Crystal; Space group; System; Functional; Remark; Result
chrysoberyl (BeAl2O4); -; -; r2SCAN+D4; -; "elastic stiffness constant C33 540 GPa; elastic stiffness constant C44 152 GPa; elastic stiffness constant C66 152 GPa"
CaNbO4; P-1, no. 2; (001) surface plane, top layer 2 O, then Ca, from the bulk band edges; HSE06; -; surface ionization potential 9.01 eV
SrCa2N2; P-3m1; -; GGA-PBEsol; -; formation enthalpy -0.78 eV atom⁻¹
Fm-3m ErAs(100) on P42/nmc HfO2(001); -; -; r2SCAN+rVV10; this method failed a lab check: work of separation; interfacial work of separation 0.89 J m-2
Rb2S2; P-62m, no. 189; H interstitial (H_{i}), growth conditions giving the lowest defect formation energy; r2SCAN+rVV10 with HSE06 band edges; -; "defect formation energy ΔHD,q (q = +1, EF = EV) 0.61 eV; defect formation energy ΔHD,q (q = 0, EF = EV) 0.95 eV; defect formation energy ΔHD,q (q = -1, EF = EV) 2.28 eV"
Y2IrO6; P21/c, no. 14; -; r²SCAN; -; "B/G 1.70; longitudinal elastic wave velocity (vl) 4.28 km/s; transverse acoustic velocity 2.46 km/s; average speed of sound 2.73 km/s; TD 345 K; minimum lattice contribution to the thermal conductivity 0.92 W/m·K"
SrAgTeF; P4/nmm, no. 129; -; derived from AMSET without the carriers' screening of phonons (r2SCAN's bands fitted to HSE06's, with spin-orbit coupling), and from the phonons' Boltzmann equation (r2SCAN+rVV10); -; p-type zT_max at 600 K with κ_lat extrapolated from 300 K 0.299
Ba2ZnSb2; Ibam, no. 72; Li substitutional on Zn (Li_{Zn}), growth conditions giving the lowest defect formation energy; r2SCAN+rVV10 with HSE06 band edges; -; formation energy for EF in the middle of the band gap -0.05 eV
Mg3MnTe4; Pmn21; -; r2SCAN+rVV10; -; "vibrational free energy F_vib at T = 50 K 27 meV/atom; vibrational free energy F_vib at T = 100 K 21 meV/atom; vibrational free energy F_vib at T = 200 K -4 meV/atom; vibrational free energy F_vib at T = 298 K -39 meV/atom; vibrational free energy F_vib at T = 600 K -191 meV/atom; vibrational free energy F_vib at T = 1000 K -452 meV/atom"
ordered Ge0.7Si0.3; R3m, no. 160; (11-20) plane strained biaxially by +0.8%; HSEsol; -; theoretical bandgap energy 0.86 eV
C13H15NO2; P-1, no. 2; -; r2SCAN+rVV10; -; "second-order elastic constant C24 0.3 GPa; second-order elastic constant C25 -1.0 GPa; second-order elastic constant C26 2.2 GPa; second-order elastic constant C34 -9.7 GPa; second-order elastic constant C35 6.9 GPa; second-order elastic constant C36 -4.6 GPa"
huanzalaite (MgWO4); -; native W interstitial (W_{i}); HSE06; further charges may be stable; "ε(+/0) − Ev 4.57 eV; Ec − ε(+/0) 0.27 eV"